Task: estimate the r²SCAN result for 99Ru Mössbauer spectroscopy of V5W4Ru (space group P4/mmm, no. 123).
Answer: Ru Mössbauer isomer shift with respect to ruthenium metal 0.06 mm/s, Ru quadrupole interaction eQV_zz -0.41 mm/s, zz component of the Ru electric-field-gradient tensor in its principal axis system -5.35 ×10²¹ V/m² and η of the EFG at Ru 0.00

Task: estimate the r²SCAN result for 99Ru Mössbauer spectroscopy of ScTiRuO6 (space group P-31c, no. 163).
Answer: Ru Mössbauer isomer shift with respect to ruthenium metal 0.04 mm/s, Ru quadrupole interaction eQV_zz 0.02 mm/s, zz component of the Ru electric-field-gradient tensor in its principal axis system 0.31 ×10²¹ V/m² and η of the EFG at Ru 0.47

Task: estimate the r²SCAN result for the 99Ru Mössbauer spectrum of TlMgRu2O8 (space group C2/m).
Answer: Ru Mössbauer isomer shift with respect to ruthenium metal 0.58 mm/s, Ru quadrupole interaction eQV_zz -0.17 mm/s, zz component of the Ru electric-field-gradient tensor in its principal axis system -2.14 ×10²¹ V/m² and η of the EFG at Ru 0.85

Task: estimate the r²SCAN result for 99Ru Mössbauer spectroscopy of Nb3RuPt2 (space group Pmma, no. 51).
Answer: Ru Mössbauer isomer shift with respect to ruthenium metal 0.08 mm/s, Ru quadrupole interaction eQV_zz -0.48 mm/s, zz component of the Ru electric-field-gradient tensor in its principal axis system -6.14 ×10²¹ V/m² and η of the EFG at Ru 0.25

Q: What does r²SCAN give for 99Ru Mössbauer spectroscopy of CoRuRh2Ir4 (space group P2/m, no. 10)?
A: The Ru Mössbauer isomer shift with respect to ruthenium metal is -0.10 mm/s, the Ru quadrupole interaction eQV_zz is -0.14 mm/s, the zz component of the Ru electric-field-gradient tensor in its principal axis system is -1.79 ×10²¹ V/m² and the η of the EFG at Ru is 0.70.